We ran r²SCAN+rVV10 on Zn2PAt (space group I-42d) and found that its electron mass m* in the basal (ab) plane is 0.12 m_e and its me*[001] is 0.14 m_e.